Simulation summary

Crystal & Space group & Functional & Result \\
\hline
NiV$_{3}$Sb$_{5}$ & C2/m, No. 12 & r2SCAN+rVV10 & cell volume V (Z = 8) 1437 Å³ \\
ZnKRb$_{2}$Br$_{5}$ & I4/mcm, No. 140 & r2SCAN+rVV10 & conventional cell volume 1194 Å³; number of atoms in the cell 36; volume per atom 33.17 Å³ \\
RuPuB$_{4}$ & Cmmm, No. 65 & DFT-r2SCAN & unit cell volume (Z = 4) 246.2 Å³ \\
AlPtSc & P$\bar{6}$2m, No. 189 & BEEF-vdW & cell volume V 160.2 Å³; number of formula units Z 3; volume per atom 17.80 Å³ \\
Sn$_{6}$NiCoRe$_{4}$ & Immm, No. 71 & DFT-HSE06 & unit cell volume (Z = 2) 458.7 Å³; volume per atom 19.11 Å³ \\
ScSiO & R$\bar{3}$m, No. 166 & DFT-PBEsol & unit cell volume (hexagonal axes, Z = 6) 259.2 Å³ \\
In$_{4}$PSb$_{3}$ & R3m, No. 160 & HSE12s & volume of the unit cell (hexagonal axes) 780.8 Å³; number of formula units Z 3; volume per atom 32.53 Å³ \\
ordered LiNbSe$_{1.5}$Te$_{0.5}$ & P3m1, No. 156 & MACE-MPA-0 (machine-learned potential) & conventional cell volume 154.7 Å³; number of atoms in the cell 8 \\